DFT results

## palmierite-type Ba3V2O8
LDA results
unit cell volume (hexagonal axes): 585.6 Å³
number of formula units Z: 3

## In2Ga4O9 (P-1)
r2SCAN+rVV10 results
volume of the conventional unit cell (Z = 2): 348.0 Å³

## Ag2AlBO4 (P21/c)
r2SCAN results
conventional cell volume: 731.5 Å³
number of formula units Z: 8

## SrSnO3 (R-3c)
r2SCAN results
unit-cell volume (hexagonal axes): 398.1 Å³
number of atoms in the cell: 30

## Y2In2BN5 (R-3m)
r2SCAN results
unit cell volume (hexagonal axes, 30 atoms): 359.5 Å³

## Ba2InO3F (P4/nmm)
HSE06 results
volume of the unit cell (Z = 2): 242.9 Å³

## TaNbN2 (P3m1)
LDA results
conventional cell volume: 50.60 Å³
number of formula units Z: 1
volume per atom: 12.65 Å³

## PtNi5 (Cmmm)
HSE06 results
volume of the unit cell: 148.8 Å³
number of formula units Z: 2

## In7GaAl2P8Sb2 (Pm)
MACE-MPA-0+D3(BJ) (machine-learned potential) results
unit cell volume: 509.9 Å³
number of atoms in the cell: 20

## Y2Pt4CuSb3 (P-4m2)
r2SCAN results
unit cell volume: 207.1 Å³
number of formula units Z: 1

## KMo5SeS9 (P-1)
revTPSS results
volume of the unit cell: 751.0 Å³
number of atoms in the cell: 32

## Pt3Ni3Ge2Si (P-62m)
MACE-MPA-0 (machine-learned potential) results
unit cell volume (Z = 1): 122.0 Å³
volume per atom: 13.55 Å³

## HfSiC2 (P3m1)
SevenNet-0 (machine-learned potential) results
unit-cell volume (8 atoms): 104.2 Å³
volume per atom: 13.03 Å³

## rock-salt MgS
r2SCAN results
conventional cell volume (8 atoms): 140.0 Å³
volume per atom: 17.51 Å³

## Si2C5 (Pna21)
r2SCAN results
unit cell volume: 455.6 Å³
number of atoms in the cell: 28

## IrGe4 (Ccce)
r2SCAN results
volume of the unit cell (20 atoms): 346.4 Å³

## Sr2Sc2(B2O5)(BO3)2 (P-1)
r2SCAN+rVV10 results
volume of the conventional unit cell (Z = 1): 217.9 Å³

## Cu2GeAs2 (I-42d)
PBEsol+D3 results
unit cell volume: 360.3 Å³
number of atoms in the cell: 20

## P4S10 (R3)
r2SCAN+D4 results
cell volume (hexagonal axes): 1267 Å³
number of formula units Z: 3
volume per atom: 30.16 Å³

## Cu12Sb4S13 (I-43m)
PBE results
volume of the unit cell (58 atoms): 1121 Å³
volume per atom: 19.33 Å³

## InAlO3 (R3c)
PBE results
volume of the conventional unit cell (hexagonal axes): 316.2 Å³
number of atoms in the cell: 30

## MgTi3Se6 (C2/m)
r2SCAN+rVV10 results
conventional cell volume: 430.6 Å³
number of formula units Z: 2

## SnSrTa2O6 (P4/mmm)
MACE-MPA-0 (machine-learned potential) results
cell volume: 134.1 Å³
number of atoms in the cell: 10
volume per atom: 13.41 Å³

## CdAu2Sn (F-43m)
PBEsol results
remark: doubtful
cell volume V (Z = 4): 319.5 Å³

## InGa3P2As2 (R3m)
PET-MAD-S 1.6 (machine-learned potential) results
unit-cell volume (hexagonal axes): 548.5 Å³
number of formula units Z: 3
volume per atom: 22.86 Å³

## LaCoSi3 (Fmm2)
HSE06 results
conventional cell volume (Z = 4): 329.7 Å³

## SnZrNb2S8 (P3m1)
r2SCAN+D3(BJ)-ATM results
unit cell volume: 255.6 Å³
number of atoms in the cell: 12

## LuNi4Cd (F-43m)
r2SCAN+rVV10 results
conventional cell volume (Z = 4): 324.5 Å³

## KBrCl2 (R-3m)
r2SCAN+rVV10 results
volume of the conventional unit cell (hexagonal axes): 464.0 Å³
number of atoms in the cell: 12

## Zr4CoPd (P4/mcc)
PET-OMat-S (machine-learned potential) results
cell volume V (Z = 2): 232.7 Å³

## Cd2Hg2STe3 (P3m1)
r2SCAN+SOC results
unit cell volume: 262.0 Å³
number of formula units Z: 1
volume per atom: 32.75 Å³

## Sr2RuS4 (I4/mmm)
r2SCAN results
cell volume V (Z = 2): 319.4 Å³
volume per atom: 22.81 Å³